{"compound": "Na2(OH)2·H2O", "space_group": "#38", "method": "r2SCAN+D3", "cell volume [Å³]": 156.8, "number of formula units Z": 2}
{"compound": "Sr2AlNbO6", "space_group": "Fm-3m", "method": "SevenNet-l3i5 (machine-learned potential)", "cell volume [Å³]": 489.4, "number of formula units Z": 4, "volume per atom [Å³]": 12.24}
{"compound": "Li2VO2F", "space_group": "#12", "method": "DFT (PBEsol)", "cell volume (Z = 4) [Å³]": 197.5}
{"compound": "Mn2GeSiAs4", "space_group": "#82", "method": "DFT (PBEsol)", "remark": "not the ground state", "cell volume [Å³]": 353.5, "number of formula units Z": 2, "volume per atom [Å³]": 22.09}
{"compound": "AuCr2FeO4", "space_group": "#12", "method": "MACE-MPA-0 (machine-learned potential)", "cell volume (16 atoms) [Å³]": 193.9}
{"compound": "UPdAs2", "space_group": "P4/nmm", "method": "r2SCAN meta-GGA", "remark": "doubtful", "cell volume [Å³]": 154.6, "number of atoms in the cell": 8, "volume per atom [Å³]": 19.33}
{"compound": "LiNaBi2S4", "space_group": "#10", "method": "DFT (PBEsol)", "cell volume [Å³]": 177.6, "number of formula units Z": 1}
{"compound": "BaCaCr2O8", "space_group": "P-3m1", "method": "r2SCAN meta-GGA", "cell volume (12 atoms) [Å³]": 207.8}
{"compound": "B2 NiTi", "space_group": "Pm-3m", "method": "DFT (PBE)", "cell volume [Å³]": 27.31, "number of formula units Z": 1}
{"compound": "α-Sn", "space_group": "#227", "method": "DFT-LDA", "cell volume [Å³]": 274.0, "number of atoms in the cell": 8}
{"compound": "SnO", "space_group": "#29", "method": "vdW-DF", "cell volume (8 atoms) [Å³]": 189.6}
{"compound": "Nb6AlGa", "space_group": "Pm-3", "method": "PET-OMAD-S (machine-learned potential)", "cell volume (8 atoms) [Å³]": 135.3, "volume per atom [Å³]": 16.91}
{"compound": "URuB4", "space_group": "#65", "method": "r2SCAN+rVV10", "cell volume (24 atoms) [Å³]": 238.9}
{"compound": "Ni14GaGe", "space_group": "#123", "method": "r2SCAN meta-GGA", "cell volume (16 atoms) [Å³]": 173.1}
{"compound": "NiAu4Sn10", "space_group": "#166", "method": "r2SCAN meta-GGA", "cell volume (hexagonal axes) [Å³]": 1089, "number of atoms in the cell": 45}
{"compound": "Ba2PtSi", "space_group": "#160", "method": "AM05", "cell volume (hexagonal axes, Z = 3) [Å³]": 431.1}